| Compound | Symmetry | Method | Gap slope with pressure [meV/GPa] | Calculated gap slope with log volume [eV] | Calculated least direct gap slope with log volume [eV] | Hydrostatic bulk modulus [GPa] |
|---|---|---|---|---|---|---|
| BiAsS3 | Pnma, #62 | r2SCAN+rVV10 | -5.9 | 0.30 | 0.30 | 50.4 |